Within TASK, hexagonal ErNiAl in P-62m, no. 189 (remark: other calculations of this phase find no net moment) is found to have a magnetic moment per formula unit of 2.95 μB.